Calculations on Cl$_{4}$CuGaP$_{2}$ in Ccce with r²SCAN+rVV10 yield a layer spacing in the crystal of 6.24 Å and a shortest contact between layers of 3.50 Å.
With r²SCAN+rVV10, we obtain for F$_{8}$Ge$_{3}$ in P2$_{1}$/c a layer spacing in the crystal of 4.47 Å and a shortest contact between layers of 2.86 Å.
Calculations on NbNiTe$_{2}$ in P2$_{1}$/c with r²SCAN+rVV10 yield a layer spacing in the crystal of 7.32 Å and a shortest contact between layers of 3.89 Å.
With r²SCAN+rVV10, we obtain for PSScSe$_{3}$ in P$\bar{1}$ a layer spacing in the crystal of 6.78 Å and a shortest contact between layers of 3.58 Å.
With r²SCAN+rVV10, we obtain for CdNpBr6 in C2/m a layer spacing in the crystal of 5.86 Å and a shortest contact between layers of 3.91 Å.